Calculated properties

When the (11-20) surface of Co2AgAl (P-6m2) (4.0 Å film) is calculated with r²SCAN, the density of states within about 0.2 eV of the Fermi level is 0.471 states/eV per atom and the largest spin moment on one atom is 1.915 μB.
When LuCu2 (Imma) is calculated with r²SCAN, the elastic constant (C44) is 18.3 GPa, the elastic constant (C55) is 33.7 GPa and the elastic constant (C66) is 15.1 GPa.
When MgSc3GeN5 (P1) is calculated with r²SCAN, the density is 4.36 g/cm³, the energy above competing phases is 61 meV/atom, the cohesive energy is 5.70 eV/atom and the states at Fermi level is 0.04 per eV per atom.
We ran r²SCAN+rVV10 shifted to the HSE06 gap on C19H16O3 (P-1) and found that its calculated onset above band gap is 0.05 eV, its onset of direct absorption at 10 per μm is 2.65 eV, its direct absorption at 589 nm is 0.00 per μm and its efficiency of an ideal solar cell 0.5 μm thick by direct absorption is 14.4 %.
When the Ta-terminated CuAl2-type Ta2B(001)/Cu3Au(111) interface is calculated with r²SCAN+rVV10, the work of separation is 4.03 J/m², the work of adhesion (at most twice the metal's surface energy) is 3.26 J/m², the contact angle is 0 degrees and the spacing is 2.14 Å.
We ran r²SCAN on HfZrPt2 (Amm2) and found that its electrons per atom (filled shells, Hf 5d) is 2.9, its band centre from the Fermi level (filled shells, Hf 5d) is -2.94 eV, its electrons per atom (filled shells, Zr 4d) is 3.0, its band centre from the Fermi level (filled shells, Zr 4d) is -2.85 eV, its electrons per atom (filled shells, Pt 5d) is 8.8 and its band centre from the Fermi level (filled shells, Pt 5d) is -4.16 eV.
When MgGaTe3 (P21/m) is calculated with r²SCAN+rVV10, the field gradient Vzz (Mg) is -0.82 ×10²¹ V/m², the field gradient's asymmetry (Mg) is 0.43, the quadrupole coupling size (Mg) is 3.96 MHz, the highest NQR line (Mg) is 1.15 MHz, the field gradient Vzz (Ga) is -3.78 ×10²¹ V/m² and the field gradient's asymmetry (Ga) is 0.01.
We ran r²SCAN on Mn4Pd7Au (P-1) and found that its states at Fermi level with spin-orbit coupling is 0.44 per eV per atom.
We ran r²SCAN with spin–orbit coupling on AlCrMoO6 (P42nm) and found that its orbital moments (spins along c, Cr) is -0.027 μB, its orbital moments (spins along c, Mo) is -0.002 μB, its orbital moments (spins along a, Cr) is -0.027 μB and its orbital moments (spins along a, Mo) is -0.003 μB.
We ran r²SCAN+rVV10 on TlH2N (P21/m) (+0.5% (001) biaxial strain) and found that its hole mass (harmonic mean over directions) is 0.781 m_e, its energy relative to the unstrained cell is -0.041 meV/atom and its mean in-plane stress, positive in tension is 0.207 GPa.
When Sc4MgNi (F-43m) is calculated with r²SCAN, the energy of formation is -0.17 eV per atom.
We ran r²SCAN+rVV10 on Gd2Ni2Sn (Immm) and found that its shear modulus is 38 GPa and its Young's modulus is 101 GPa.
When the (1 0 1) facet of In2SiPo (I-42d) is calculated with r²SCAN+rVV10 (remark: may be polar), the surface energy is 0.68 J/m².
We ran r²SCAN on SrLa3Cu4O10 (Pm) (remark: metallic, and in good metals electrons carry most of the heat) and found that its bulk over shear modulus is 2.05, its longitudinal sound speed is 5.68 km/s, its transverse sound speed is 3.09 km/s, its mean sound speed is 3.45 km/s, its Debye temperature is 444 K and its minimum lattice thermal conductivity is 1.2 W/(m K).
We ran r²SCAN on Mg3Si2 (P43212) and found that its plasma frequency is 2.99 eV, its rms Fermi velocity is 4.98 ×10⁵ m/s, its resistivity times mean free path is 29.7 ×10⁻¹⁶ Ω m², its lowest plasma frequency is 2.81 eV, its highest plasma frequency is 3.07 eV and its resistivity times mean free path along best axis is 27.5 ×10⁻¹⁶ Ω m².
We ran r²SCAN on ZrSc (Pmma) (1 + 1 superlattice) and found that its calculated band gap is 0.00 eV.
When Zr4Pd5In (P4/mmm) (+2% [110] uniaxial strain) is calculated with GGA-PBEsol, the volume is 18.1 Å³ per atom.
When Zn5InTe (P4/mmm) is calculated with MACE-MPA-0 (machine-learned potential), the lowest optical phonon at the zone centre (negative if imaginary) is -37.32 cm⁻¹.
We ran HSE on Sr6Bi2AsSe (P21/c) and found that its calculated band gap is 0.00 eV.
We ran r²SCAN on AgZn7Al4 (P-3m1) and found that its nearest neighbours (Zn–Zn) is 2.65 Å, its nearest neighbours (Zn–Al) is 2.71 Å and its nearest neighbours (Ag–Zn) is 2.75 Å.
When Si-Al-O-N glass (cation ratio Si:Al = 62:38, N/(N+O) = 0.07) is calculated with a learned potential, the density is 2.485 g/cm³, the number density is 74.252 atoms/nm³ and the mean coordination of the cations is 4.093.
When the (0 0 1) facet of Cs3ReO4 (I-42m) is calculated with r²SCAN+rVV10, the surface energy is 0.45 J/m².
We ran r²SCAN on Ti3Pd5 (P4/mmm) and found that its lattice constant a is 3.279 Å, its lattice constant c is 11.46 Å, its density is 9.105 g/cm³ and its mean distance to the nearest neighbour is 2.664 Å. In experiments on Ti3Pd5 (P4/mmm), a = 3.263, c = 11.436 Å (tetragonal tP8).
When Ti3Ni2Cu3 (P-62m) is calculated with r²SCAN, the bulk modulus is 152 GPa.